Calculated properties

Calculations on InMo3Se3 [P63/m] with r2SCAN yield a principal component of the electric field gradient at the molybdenum site of -6.53 ×10²¹ V/m², a quadrupole asymmetry parameter for molybdenum of 0.74, a modulus of the molybdenum nuclear quadrupole coupling e²Qq/h of 3.47 MHz, a maximum molybdenum nuclear quadrupole resonance (NQR) frequency of 0.958 MHz, a principal component of the electric field gradient at the selenium site of -7.60 ×10²¹ V/m² and a quadrupole asymmetry parameter for selenium of 0.74.

With r2SCAN, we obtain for Zn2RhNb [#59] a principal component of the electric field gradient at the niobium site of 6.93 ×10²¹ V/m², a quadrupole asymmetry parameter for niobium of 0.64, a modulus of the niobium nuclear quadrupole coupling e²Qq/h of 53.7 MHz, a maximum niobium nuclear quadrupole resonance (NQR) frequency of 8.63 MHz, a principal component of the electric field gradient at the rhodium site of -7.84 ×10²¹ V/m² and a quadrupole asymmetry parameter for rhodium of 0.29.

Calculations on Ru2ThB2 [#70] with r2SCAN yield a principal component of the electric field gradient at the thorium site of 10.9 ×10²¹ V/m², a quadrupole asymmetry parameter for thorium of 0.32, a modulus of the thorium nuclear quadrupole coupling e²Qq/h of 817 MHz, a maximum thorium nuclear quadrupole resonance (NQR) frequency of 240 MHz, a principal component of the electric field gradient at the ruthenium site of 11.8 ×10²¹ V/m² and a quadrupole asymmetry parameter for ruthenium of 0.28.

With r²SCAN+rVV10, we obtain for RuTlCsO4 [#82] a principal component of the electric field gradient at the ruthenium site of 2.93 ×10²¹ V/m², a quadrupole asymmetry parameter for ruthenium of 0.00, a modulus of the ruthenium nuclear quadrupole coupling e²Qq/h of 32.6 MHz, a maximum ruthenium nuclear quadrupole resonance (NQR) frequency of 9.78 MHz, a principal component of the electric field gradient at the oxygen site of 9.08 ×10²¹ V/m² and a quadrupole asymmetry parameter for oxygen of 0.03.